CsVP₂O₇ (space group No. 14) by r2SCAN+U => Curie temperature TC 7.1 K, mean-field critical temperature 10 K, Curie–Weiss θ 10 K, magnon energy bandwidth 5.3 meV, magnon stiffness 12 meV Å², micromagnetic exchange stiffness 0.06 pJ/m
AuAl₅Te₈ (space group No. 111) by r2SCAN+rVV10 shifted to the HSE06 gap => long-wavelength refractive index 2.84, high-frequency dielectric constant 8.08, RI at 589 nm 3.23, optical birefringence (λ → ∞) 0.059, birefringence at 589 nm 0.133, direct absorption onset at α = 1 μm⁻¹ 1.81 eV
Mo2Ir5Pd (space group Amm2) by r²SCAN => R at λ = 450 nm 64 %, R at λ = 550 nm 62 %, R at λ = 633 nm 62 %, R at λ = 650 nm 62 %
Mn₂S₃ (space group No. 148), (112̄6) surface plane, terminated by 3 S, with 4 Mn beneath by r²SCAN => change in distance of the outermost S atoms from the slab midplane on relaxation -0.04 Å